At the DFT-r2SCAN level, Sr₆Rh₂Sn (space group Immm) shows a calculated energy gap of 0.0 eV. According to DFT-HSE06, CoGa₂S₄ (space group I-42m) has a calculated energy gap of 3.1 eV. At the DFT-HSE06 level, Y2MgGeO6 (space group R-3) shows a calculated energy gap of 6.8 eV. According to DFT-HSE06, Li₃Sc₂PuTe₆ (space group C2/m) has a calculated energy gap of 1.4 eV. According to DFT-r2SCAN, CuZn₄(TeO₃)₄Cl₂ (space group P-1) has a calculated energy gap of 1.8 eV. According to GW (G0W0@r2SCAN), Ga₂AlPAs₂ (space group P3m1) ((0001) in-plane biaxial strain of +1.5%, no out-of-plane cell relaxation) has a calculated energy gap of 2.0 eV. At the PBEsol0 level, HfSSe (space group P3m1) (P = 4 GPa) shows a calculated energy gap of 1.5 eV. According to DFT-HSE06, AgOF₂ (space group C2) has a calculated energy gap of 2.5 eV.